DFT results

Zn$_3$Ag (P-6m2, #187) by r²SCAN => shortest Zn–Zn distance 2.67 Å, first-neighbor distance r(Ag–Zn) 2.75 Å
BaNpO$_4$(OH)·H$_2$O (P-1, #2) by r²SCAN => first-neighbor distance r(O–H) 0.97 Å, first-neighbor distance r(Np–O) 1.88 Å, first-neighbor distance r(Ba–O) 2.66 Å
Sc5Mg2Ir2In (P4/mbm) by r²SCAN => first-neighbor distance r(Sc–Ir) 2.60 Å, first-neighbor distance r(Sc–In) 3.05 Å, first-neighbor distance r(Mg–Ir) 3.14 Å
BaSr2InO (P4/mmm) by r²SCAN+rVV10 => first-neighbor distance r(Sr–O) 2.59 Å, first-neighbor distance r(Ba–O) 2.75 Å, first-neighbor distance r(Ba–In) 3.66 Å
ScAu (P21/m) by r²SCAN => first-neighbor distance r(Sc–Au) 2.83 Å
CuSrBa$_2$ (Cmcm, #63) by r²SCAN+rVV10 => first-neighbor distance r(Sr–Cu) 3.13 Å, first-neighbor distance r(Ba–Cu) 3.33 Å
Au$_6$Y$_5$Ca (Cmmm, #65) by r²SCAN => first-neighbor distance r(Y–Au) 3.04 Å, first-neighbor distance r(Ca–Au) 3.16 Å
RbNp2Cl8 (P-1) by r²SCAN+rVV10 => first-neighbor distance r(Np–Cl) 2.73 Å, first-neighbor distance r(Rb–Cl) 3.28 Å
indium β-alumina (Al$_{11}$InO$_{17}$) by r²SCAN => first-neighbor distance r(Al–O) 1.71 Å, first-neighbor distance r(In–O) 2.91 Å
UCuLiTe$_3$ (P2$_1$/m, #11) by r²SCAN+rVV10 => shortest Cu–Cu distance 2.58 Å, first-neighbor distance r(Cu–Te) 2.62 Å, first-neighbor distance r(Li–Te) 2.87 Å, first-neighbor distance r(U–Te) 3.05 Å
AlCoFeZr (F-43m, #216) by r²SCAN => first-neighbor distance r(Fe–Al) 2.64 Å, first-neighbor distance r(Zr–Co) 2.64 Å
BiPdSb (P2$_1$3, #198) by r²SCAN => first-neighbor distance r(Pd–Sb) 2.70 Å, first-neighbor distance r(Pd–Bi) 2.80 Å
MoCr$_2$NaF$_8$ (C2/m, #12) by r²SCAN+U => first-neighbor distance r(Cr–F) 1.94 Å, first-neighbor distance r(Mo–F) 2.07 Å, first-neighbor distance r(Na–F) 2.21 Å
MnAcOTe$_2$ (C2/m, #12) by r²SCAN => first-neighbor distance r(Mn–O) 2.11 Å, first-neighbor distance r(Ac–O) 2.50 Å, first-neighbor distance r(Mn–Te) 2.78 Å
ZnCeSi (P-6m2, #187) by r²SCAN => first-neighbor distance r(Zn–Si) 2.41 Å, first-neighbor distance r(Ce–Si) 3.23 Å
monoclinic IrSrO$_3$ by r²SCAN => first-neighbor distance r(Ir–O) 1.98 Å, first-neighbor distance r(Sr–O) 2.45 Å
NaCsGeF$_6$ (Pbcm, #57) by r²SCAN => first-neighbor distance r(Ge–F) 1.80 Å, first-neighbor distance r(Na–F) 2.21 Å, first-neighbor distance r(Cs–F) 2.99 Å
TcLi$_3$O$_4$ (Pmmn, #59) by r²SCAN => first-neighbor distance r(Tc–O) 1.83 Å, first-neighbor distance r(Li–O) 1.99 Å
Pt$_6$Pd$_5$Zr (Immm, #71) by r²SCAN => shortest Pd–Pd distance 2.77 Å, shortest Pt–Pt distance 2.78 Å, first-neighbor distance r(Zr–Pd) 2.78 Å
Y$_4$SiSe$_3$ (Cmmm, #65) by r²SCAN => first-neighbor distance r(Y–Si) 2.80 Å, first-neighbor distance r(Y–Se) 2.90 Å
Cr$_6$ZrGe$_6$ (Amm2, #38) by r²SCAN => shortest Cr–Cr distance 2.50 Å, first-neighbor distance r(Cr–Ge) 2.54 Å, shortest Ge–Ge distance 2.62 Å, first-neighbor distance r(Zr–Ge) 2.83 Å
PuNaCs$_2$Br$_6$ (Fm-3m, #225) by r²SCAN+rVV10 => first-neighbor distance r(Na–Br) 2.83 Å, first-neighbor distance r(Pu–Br) 2.84 Å, first-neighbor distance r(Cs–Br) 4.01 Å
PuBi$_2$YO$_8$ (C2/m, #12) by r²SCAN => first-neighbor distance r(Pu–O) 1.86 Å, first-neighbor distance r(Bi–O) 2.13 Å, first-neighbor distance r(Y–O) 2.27 Å
TiBiSb (Fmmm) by r²SCAN => shortest Ti–Ti distance 2.93 Å, first-neighbor distance r(Ti–Sb) 2.96 Å, first-neighbor distance r(Ti–Bi) 3.00 Å